Calculated properties

## chalcopyrite silver aluminum telluride
r²SCAN with independent particles and HSE06's gap, at long wavelengths results
independent-particle birefringence Δn in the long-wavelength limit: 0.028
long-wavelength refractive index (IPA): 2.70

## GaIn2S3Si in #164
r²SCAN with independent particles and HSE06's gap, at long wavelengths results
independent-particle birefringence Δn in the long-wavelength limit: 0.113